At the r2SCAN meta-GGA level, Sn₄Si₃Ge₅ (space group Cm, No. 8) shows a unit-cell volume (24 atoms) of 622.3 Å³ and a volume per atom of 25.93 Å³.

At the HSE06 hybrid DFT level, ZrNi₂Si₂ (space group I4/mmm, No. 139) shows a unit-cell volume of 135.0 Å³, a number of formula units Z of 2 and a volume per atom of 13.50 Å³.

According to r²SCAN+rVV10, Ni3Sn2Pb (space group R32) has a unit cell volume (hexagonal axes, Z = 6) of 623.8 Å³.

At the DFT (PBE) level, MnSbO₃ (space group C2/c, No. 15) shows a volume of the conventional unit cell (Z = 8) of 516.0 Å³ and a volume per atom of 12.90 Å³.

At the SevenNet-0 (machine-learned potential) level, GeZnO2 (space group P3m1) shows a cell volume V (4 atoms) of 58.99 Å³.

At the DFT (PBEsol) level, NbWAsP₃ (space group Cm, No. 8) shows a unit-cell volume of 186.3 Å³, a number of atoms in the cell of 12 and a volume per atom of 15.53 Å³.

At the r2SCAN meta-GGA level, NbFeP (space group Pnma) shows a unit cell volume (Z = 4) of 150.8 Å³.

At the r²SCAN+rVV10 level, LiSrScCl₆ (space group P3̄1c, No. 163) shows a volume of the unit cell of 452.3 Å³, a number of formula units Z of 2 and a volume per atom of 25.13 Å³.